| crystal | symmetry | functional | result |
|---|---|---|---|
| NH4TlBr3 | P1, #1 | r2SCAN+rVV10 | mean Bader basin volume (Tl) 28.1 Å³; mean Bader basin volume (N) 16.0 Å³; mean Bader basin volume (H) 3.2 Å³; mean Bader basin volume (Br) 38.7 Å³ |
| NiLa2Sb | Pnma, #62 | r2SCAN+rVV10 | mean Bader basin volume (La) 25.9 Å³; mean Bader basin volume (Ni) 18.7 Å³; mean Bader basin volume (Sb) 39.8 Å³ |
| NbMgTeO6 | P-31c, #163 | r²SCAN | mean Bader basin volume (Mg) 5.2 Å³; mean Bader basin volume (Nb) 9.3 Å³; mean Bader basin volume (Te) 10.5 Å³; mean Bader basin volume (O) 13.8 Å³ |
| CH8CuN2O5P2 | C2/c | r2SCAN+rVV10 | mean Bader basin volume (N) 16.3 Å³; mean Bader basin volume (H) 5.8 Å³; mean Bader basin volume (Cu) 9.1 Å³; mean Bader basin volume (C) 4.0 Å³; mean Bader basin volume (P) 4.7 Å³; mean Bader basin volume (O) 15.0 Å³ |
| SrSn3S4 | Pm | r2SCAN+rVV10 | mean Bader basin volume (Sr) 18.7 Å³; mean Bader basin volume (Sn) 22.9 Å³; mean Bader basin volume (S) 28.0 Å³ |
| In4CuLa5 | P4/mmm, #123 | r²SCAN | mean Bader basin volume (La) 25.9 Å³; mean Bader basin volume (Cu) 24.9 Å³; mean Bader basin volume (In) 35.2 Å³ |
| Pt5Ti4Sc | P4/mmm, #123 | r²SCAN | mean Bader basin volume (Sc) 10.0 Å³; mean Bader basin volume (Ti) 9.8 Å³; mean Bader basin volume (Pt) 21.6 Å³ |
| CaMg9Pd3 | C2/m | r²SCAN | mean Bader basin volume (Ca) 16.0 Å³; mean Bader basin volume (Mg) 10.7 Å³; mean Bader basin volume (Pd) 50.3 Å³ |
| Rh3LaGe2 | Imma, #74 | r²SCAN | mean Bader basin volume (La) 20.9 Å³; mean Bader basin volume (Rh) 18.4 Å³; mean Bader basin volume (Ge) 14.2 Å³ |
| MgBi4S7 | Cm, #8 | r2SCAN+rVV10 | mean Bader basin volume (Bi) 22.4 Å³; mean Bader basin volume (Mg) 5.9 Å³; mean Bader basin volume (S) 28.5 Å³ |
| Al2Ag3Sc | P6_3/mmc, #194 | r²SCAN | mean Bader basin volume (Sc) 11.7 Å³; mean Bader basin volume (Ag) 22.2 Å³; mean Bader basin volume (Al) 13.4 Å³ |
| VNa6F12 | P-1, #2 | r²SCAN | mean Bader basin volume (Na) 8.5 Å³; mean Bader basin volume (V) 5.7 Å³; mean Bader basin volume (F) 16.2 Å³ |